Computed values

We ran DFT-r2SCAN on CrNaCs<sub>2</sub>F<sub>6</sub> [Fm-3m] and found that its Hill-averaged Poisson ratio is 0.289, its polycrystalline longitudinal elastic wave velocity v<sub>l</sub> is 3.930 km/s, its polycrystalline transverse sound velocity is 2.140 km/s and its θ<sub>D</sub> from elastic constants is 279.9 K.

When Al<sub>6</sub>Mn<sub>2</sub>YLa [Fm-3m] is calculated with DFT-r2SCAN, the Hill-averaged Poisson ratio is 0.254, the polycrystalline longitudinal elastic wave velocity v<sub>l</sub> is 6.165 km/s, the polycrystalline transverse sound velocity is 3.538 km/s and the θ<sub>D</sub> from elastic constants is 438.7 K.

When Ni<sub>3</sub>Ti<sub>5</sub> [Im-3m] is calculated with DFT-PBEsol, the Hill-averaged Poisson ratio is 0.417, the polycrystalline longitudinal elastic wave velocity v<sub>l</sub> is 5.481 km/s, the polycrystalline transverse sound velocity is 2.063 km/s and the θ<sub>D</sub> from elastic constants is 291.3 K.